Simulation summary

Q: What does DFT (PBEsol) give for rhombohedral PdSi₉ (space group R-3m, No. 166)?
A: The cell volume (hexagonal axes) is 2341 Å³, the number of formula units Z is 12 and the volume per atom is 19.51 Å³.

Q: What does r²SCAN+rVV10 give for Nd2BeSb4 (space group P-4m2)?
A: The conventional cell volume is 182.6 Å³ and the number of atoms in the cell is 7.

Task: estimate the HSE06 hybrid DFT result for tetragonal Ti₂Mo₂N₃ (space group I4/mmm, No. 139).
Answer: unit cell volume (14 atoms) 146.5 Å³ and volume per atom 10.46 Å³

Task: estimate the r²SCAN+rVV10 result for cubic ScPd (space group Pm-3m, No. 221).
Answer: conventional cell volume (Z = 1) 35.34 Å³ and volume per atom 17.67 Å³

Q: What does MACE-MPA-0 (machine-learned potential) give for tetragonal LiCa₂BiO₄ (space group P4/mmm, No. 123)?
A: The cell volume is 120.3 Å³ and the number of formula units Z is 1.

Q: What does DFT (PBEsol) give for tetragonal BaLaNiO₄ (space group I4mm, No. 107)?
A: The volume of the conventional unit cell is 187.1 Å³, the number of atoms in the cell is 14 and the volume per atom is 13.37 Å³.

Task: estimate the PET-OMat-S+D3(BJ) (machine-learned potential) result for orthorhombic ordered Hf₀.₅Ti₀.₅O₂ (space group Pmma, No. 51).
Answer: unit-cell volume (12 atoms) 152.9 Å³

Q: What does r²SCAN+rVV10 give for monoclinic PdRhAg (space group P2/m, No. 10)?
A: The conventional cell volume is 89.95 Å³, the number of atoms in the cell is 6 and the volume per atom is 14.99 Å³.

Q: What does EAM (force field) give for monoclinic ZrPd₄Pt₄ (space group Cm, No. 8)?
A: The unit-cell volume (Z = 2) is 283.5 Å³.

Task: estimate the SevenNet-l3i5 (machine-learned potential) result for monoclinic TaAu₄ (space group C2/m, No. 12) (remark: doubtful: it relaxed to a cell whose proportions differ from the given one's by over 8%).
Answer: unit-cell volume 177.7 Å³ and number of atoms in the cell 10

Task: estimate the PBE+D3(BJ) result for trigonal ordered W₀.₅Mo₀.₅SSe (space group P3m1, No. 156).
Answer: unit cell volume (6 atoms) 111.3 Å³

Q: What does PET-MAD-S 1.6 (machine-learned potential) give for Cu3AgHg2Sn2Te8 (space group C2)?
A: The unit cell volume is 1001 Å³ and the number of atoms in the cell is 32.